Calculated properties

Calculations on Ca2TiO4 in P4122 with PET-OMAD-S (machine-learned potential) yield a unit cell volume of 371.8 Å³ and a number of atoms in the cell of 28.
With PBEsol, we obtain for TiSe in P63/mmc a unit cell volume (Z = 2) of 66.03 Å³.
With r²SCAN, we obtain for AgPt8 in I4/mmm a unit cell volume (18 atoms) of 281.6 Å³.
With r²SCAN, we obtain for BeCCa in P4_2/mmc a unit cell volume of 88.50 Å³ and a number of atoms in the cell of 6.
Calculations on Cd2Mg3Se6Zn in P3m1 with PBEsol yield a unit cell volume (Z = 1) of 314.4 Å³ and a volume per atom of 26.20 Å³.
Calculations on RbSrVSe4 in P21/m with r2SCAN+rVV10 yield a unit cell volume (Z = 2) of 422.5 Å³.
Calculations on AsLiPb in P4_2/mmc with optB88-vdW yield a unit cell volume (Z = 2) of 177.0 Å³.
With r²SCAN, we obtain for Fe2Na2OSe2 in I4/mmm a unit cell volume (14 atoms) of 244.0 Å³.
With r²SCAN, we obtain for BiNbTi2 in P4_2/mmc a unit cell volume of 151.2 Å³ and a number of atoms in the cell of 8.
Calculations on ClN2PTa2 in Pc with PET-OMAD-S (machine-learned potential) yield a unit cell volume (12 atoms) of 167.4 Å³.
Calculations on LaSi2SrZn2 in C2/m with PET-OMat-S (machine-learned potential) yield a unit cell volume of 1119 Å³, a number of atoms in the cell of 48 and a volume per atom of 23.31 Å³.
Calculations on K2SeBr3I3 in R3m with PBE yield a unit cell volume (hexagonal axes) of 1066 Å³ and a number of formula units Z of 3.
With HSE06, we obtain for BaLaSe2F in P4/nmm a unit cell volume of 285.1 Å³, a number of atoms in the cell of 10 and a volume per atom of 28.51 Å³.
Calculations on Eu3IrO7 in Cmcm with r²SCAN yield a unit cell volume (Z = 4) of 586.5 Å³ and a volume per atom of 13.33 Å³.
With PBE0-1/3, we obtain for Cu2Mo2O7 in P-1 a unit cell volume of 287.9 Å³, a number of atoms in the cell of 22 and a volume per atom of 13.09 Å³.
With AM05, we obtain for Ni2Sn in Pmmn a unit cell volume of 82.79 Å³ and a number of formula units Z of 2.
With r2SCAN+D3, we obtain for L21 AlPd2Zr a unit cell volume (Z = 4) of 260.8 Å³.
Calculations on Ti3V3GaGe in R3 with PBE yield a unit cell volume (hexagonal axes) of 358.7 Å³ and a number of atoms in the cell of 24.
With r²SCAN, we obtain for FeNi2Te2 in P2_1/m a unit cell volume of 181.5 Å³ and a number of atoms in the cell of 10.
With LDA, we obtain for lithium orthogermanate in Cmcm a unit cell volume (Z = 4) of 334.9 Å³ and a volume per atom of 9.304 Å³.
Calculations on Mg2PtSi2 in P4/mbm with r²SCAN yield a unit cell volume of 167.5 Å³, a number of formula units Z of 2 and a volume per atom of 16.75 Å³.
With r²SCAN, we obtain for BY in R-3m a unit cell volume (hexagonal axes) of 206.6 Å³ and a number of atoms in the cell of 12.
Calculations on Ga2InAsSb2 in Imm2 with r²SCAN yield a unit cell volume of 345.1 Å³ and a number of formula units Z of 2.
With r²SCAN, we obtain for Cu3La2Pd in Pmma a unit cell volume of 253.2 Å³ and a number of atoms in the cell of 12.